Computed values

Ni2PbO4 (Fd-3m, #227) by SevenNet-0 (machine-learned potential) -> unit-cell volume 693.2 Å³, number of atoms in the cell 56
BaSc(BO3)(CO3) (R3c) by DFT (r2SCAN) -> unit-cell volume (hexagonal axes, Z = 6) 774.6 Å³
LiNbFeSn (F-43m) by DFT (PBEsol) -> unit-cell volume 225.2 Å³, number of formula units Z 4
CsRhBr3 (Pm-3m, #221) by DFT (r2SCAN) -> unit-cell volume 145.4 Å³, number of formula units Z 1
Hg5Se4Te (I-4m2, #119) by DFT (PBEsol) -> unit-cell volume 601.9 Å³, number of formula units Z 2, volume per atom 30.09 Å³
In3Ga4P6As (R3m, #160) by hybrid DFT (HSE06) -> unit-cell volume (hexagonal axes) 965.1 Å³, number of formula units Z 3
BaMgSbH (P3m1, #156) by DFT (r2SCAN) -> unit-cell volume (Z = 1) 103.2 Å³, volume per atom 25.79 Å³
α-Sn (Fd-3m, #227) by GFN1-xTB (tight binding) -> unit-cell volume (8 atoms) 275.5 Å³
Mg4SnSe2Te3 (R3m, #160) by hybrid DFT (HSE06) -> unit-cell volume (hexagonal axes, Z = 3) 751.2 Å³, volume per atom 25.04 Å³
Ca3RuCrO6 (C2/c, #15) by PBE+U -> unit-cell volume 549.6 Å³, number of atoms in the cell 44
MgZrRhTl (F-43m, #216) by DFT (r2SCAN) -> unit-cell volume 292.2 Å³, number of formula units Z 4, volume per atom 18.26 Å³
In5N4P (R3m, #160) by PET-MAD-S 1.6 (machine-learned potential) -> unit-cell volume (hexagonal axes) 518.6 Å³, number of atoms in the cell 30
Ba2Ir3O9 (I23, #197) by DFT (r2SCAN) -> unit-cell volume 844.5 Å³, number of atoms in the cell 56
Sc2GeS5 (C2/c, #15) by r²SCAN+rVV10 -> unit-cell volume (Z = 8) 1335 Å³
Ti2SiH (I4/mcm, #140) by DFT (r2SCAN) -> unit-cell volume 191.5 Å³, number of formula units Z 4
RbPbPS4 (P2_12_12_1, #19) by r²SCAN+rVV10 -> unit-cell volume 742.6 Å³, number of atoms in the cell 28, volume per atom 26.52 Å³
Ta3NbSe16I2 (F222, #22) by DFT (PBEsol) -> unit-cell volume 2271 Å³, number of formula units Z 4, volume per atom 25.81 Å³
CdZnS2 (I-42d, #122) by MACE-MPA-0 (machine-learned potential) -> unit-cell volume 367.6 Å³, number of formula units Z 4, volume per atom 22.97 Å³
Ba5Bi3O (I4/mcm, #140) by r²SCAN+rVV10 -> unit-cell volume (Z = 4) 1380 Å³
B2 ErZn (Pm-3m, #221) by DFT (PBEsol) (remark: not the ground state) -> unit-cell volume (Z = 1) 43.10 Å³
AgCuInGaTe4 (I-4, #82) by DFT (r2SCAN) -> unit-cell volume (Z = 2) 488.0 Å³
Fe3Pt2 (I4/mmm, #139) by DFT (r2SCAN) -> unit-cell volume (10 atoms) 136.1 Å³, volume per atom 13.61 Å³
Rb2FeGe2O6 (C2221) by PBE+U -> unit-cell volume 765.2 Å³, number of atoms in the cell 44
HfRh3 (Pm-3m) by SCAN -> unit-cell volume 58.65 Å³, number of formula units Z 1